Computed values

1. B2 Ir5 Mg2 Nb1 (space group P4/mbm): DFT-r2SCAN unsigned quadrupole coupling constant (QCC) of Nb 35.9 MHz, highest Nb NQR frequency 5.99 MHz
2. Sr2Pa2O7 (space group Fd-3m): DFT-r2SCAN formation enthalpy -3.66 eV per atom
3. In1 Si2 (space group R-3m), in the unit cell of InGa2: LDA+SOC computed E_gap 0.00 eV
4. Br1 N1 Zn2 (space group Pna2_1): DFT-r2SCAN Ps 1.6 μC/cm², switching energy barrier ΔE (upper limit) 0.0 meV/atom, upper limit on the depth of the polar energy well 0.0 meV/atom, nonpolar reference energy per atom above the polar state 0.0 meV/atom
5. Ag1 Dy3 Ge1 S7 (space group P6_3), Ag on the Dy site: r2SCAN with HSE06 band edges (remark: further charges may be stable; 4f levels left out) (-/2-) thermodynamic transition level above the valence band edge 0.98 eV, (-/2-) thermodynamic transition level below the conduction band edge 1.95 eV, (2-/4-) thermodynamic transition level above the valence band edge 2.73 eV, (2-/4-) thermodynamic transition level below the conduction band edge 0.19 eV
6. Cr1 Mn1 Ru1 Sn1 (space group F-43m): DFT-r2SCAN unsigned on-site spin magnetic moment (Cr, w/ SOC) 3.12 μ_B, unsigned on-site spin magnetic moment (Mn, w/ SOC) 3.86 μ_B, unsigned on-site spin magnetic moment (Ru, w/ SOC) 0.36 μ_B, net spin moment with SOC 1.05 μB per formula unit
7. Ag4 Au11 Ni1 (space group I4/mmm): DFT-r2SCAN modulus of rigidity (G) 26 GPa, Young's modulus E 73 GPa
8. Ba2MnB6O12 (space group R-3), (0001) surface, ending in Ba over B3O6: r2SCAN+U directionally averaged tensile surface stress 0.0 N/m
9. FrRbAg2Te2 (space group P-3m1), at 1.5 GPa: HISS min. optical phonon freq. at Γ (imag. as negative) 39.84 cm⁻¹
10. CuGaTe2 (space group P3m1), electrons: r2SCAN + spin-orbit coupling (remark: The undoped crystal's own electrons and holes change the coefficient by 10 μV/K or more up to 10²⁰ per cm³ at 300 K, up to 10²¹ at 600 K and up to 10²¹ at 900 K, and the second set's often at heavier doping and lower temperature too. Those values hang on the overlap, and on giving electrons and holes the same relaxation time. r2SCAN can close a real gap) S (900 K, doping 1e+18 cm⁻³) -80 μV/K, S (900 K, doping 1e+19 cm⁻³) -81 μV/K, S (900 K, doping 1e+20 cm⁻³) -89 μV/K, S (900 K, doping 1e+21 cm⁻³) -105 μV/K
11. P63/mmc SrAgP(10-10) on C2/c VS4(11-1): r2SCAN+rVV10 work of separation W_sep 0.42 J m-2, minimum atom–atom distance between film and substrate 2.64 Å, interface dipole barrier -0.22 eV
12. CaSO4 (space group P213): DD-r2SCANH DD-r²SCANH Eg(min. direct) − Eg(fundamental) 0.01 eV
13. Ba1 Sb1 Sc1 (space group I4/mmm), 121Sb Mössbauer spectroscopy: r2SCAN+rVV10 Sb isomer shift δ (vs. InSb) 1.51 mm/s, nuclear quadrupole coupling constant of antimony 0.04 mm/s, EFG Vzz (Sb) -0.095 ×10²¹ V/m², asymmetry parameter η of the Sb EFG tensor 0.00
14. Pt2PdAl (space group Fmmm), (010) surface, ending in Pt over 2 Pt: DFT-r2SCAN work function φ 5.35 eV
15. Ba3 Ge1 O5 (space group R3m): DFT-HSE06 computed E_gap 4.25 eV
16. C19H14F3N3 (space group P-1): DFT-HSE06 computed E_gap 2.84 eV
17. Hg1 Mg2 Se4 Zn1 (space group I-42m): r2SCAN+rVV10 and r2SCAN electron Fröhlich parameter αe 0.687, electron polaron stabilization energy 16 meV, electron polaron mass 0.17 mₑ, Fröhlich coupling constant α for holes 1.51, binding energy of the hole polaron 36 meV, effective longitudinal optical phonon frequency 23 meV
18. C2H5F6N2As (space group P2_1/c): r2SCAN+D4 min. optical phonon freq. at Γ (imag. as negative) 35.40 cm⁻¹, one-third of the trace of the high-frequency dielectric tensor 2.128, direction-averaged n(0) 1.459
19. Ba2 Ga6 Rh1 Ru1 (space group Immm): DFT-r2SCAN computed E_gap 0.00 eV
20. BeO (10-10)/BaMg2P2 (10-11): r2SCAN+rVV10 work of separation W_sep 0.60 J m-2, minimum atom–atom distance between film and substrate 2.09 Å, interface dipole barrier 0.25 eV
21. Ag2 La1 Y3 (space group P4/mmm), uniaxial strain ε = +1.2% along [110]: DFT-PBEsol cell volume per atom 26.4 Å3/atom
22. Ag1 Cl2 (space group C2/m): r2SCAN+rVV10 θCW -97 K
23. Bi2 Br7 Cs1 (space group P-1), hole transport: r2SCAN + spin-orbit coupling (remark: The holes are so heavy that they may hop rather than move in bands, which the calculation assumes) maximum power factor divided by relaxation time at 300 K 4.8 ×10¹⁰ W/(m K² s), maximum power factor divided by relaxation time at 600 K 5.3 ×10¹⁰ W/(m K² s), maximum power factor divided by relaxation time at 900 K 5.2 ×10¹⁰ W/(m K² s)
24. Ag1 Bi1 Na2 S4 (space group P2): AM05 density of electronic states g(E) within roughly 0.4 eV on either side of the Fermi level 0.418 states/eV per atom
25. Cd2 P3 Sb1 Sn2 (space group C2), O-for-Sb substitution: r2SCAN+rVV10 with HSE06 band edges ZPL (h⁺ capture at q = -1) 0.47 eV, Franck–Condon shift for hole capture at charge -1 0.22 eV, average phonon energy for hole capture in charge state -1 22 meV, classical hole capture barrier from the configuration coordinate diagram (initial charge -1) 0.07 eV
26. amorphous Al0.6Mg0.4O0.95N0.24 on 4H-SiC: DFT-r2SCAN (remark: a learned potential made the glass) gate dielectric density 2.835 g/cm3, optical dielectric constant of the insulator 2.999
27. PtS2 (space group R-3m): r2SCAN+rVV10 rms atomic displacement of platinum per Cartesian direction at 298 K 0.085 Å, rms atomic displacement of sulfur per Cartesian direction at 298 K 0.095 Å
28. Ca1 Mg3 Sr2 (110) surface (space group P4/mmm), 5.7-Å-thick slab: DFT-r2SCAN work function φ 2.72 eV
29. Bi4 Se7 Si1 (space group P-3m1), Bi vacancy, 2d (1/3, 2/3, z) with z = 0.15: r2SCAN+rVV10 with HSE06 band edges (remark: further charges may be stable; By its imaginary polar vibration the perfect crystal would distort at 0 K, and these numbers are for the undistorted form) number of unpaired electrons (q = +1) 0.00, number of unpaired electrons (q = 0) 1, number of unpaired electrons (q = -1) 0.00
30. Hf6 N1 O1 (space group P-31c): DFT-r2SCAN D(EF) with spin-orbit interaction 0.61 per eV per atom, atomization energy per atom with SOC 6.72 eV per atom
31. Ge3 Ni1 Pt4 Sr2 (space group P-4m2), Ga-for-Pt substitution (site 2 of 3), 12.5% Ga doping: DFT-HSE06 density of electronic states g(E) within roughly 0.4 eV on either side of the Fermi level 0.487 states/eV per atom
32. Zr3N2 (space group R-3m): DFT-PBEsol (remark: without LO-TO splitting) highest phonon wavenumber at q = 0 (without LO–TO splitting) 492 cm⁻¹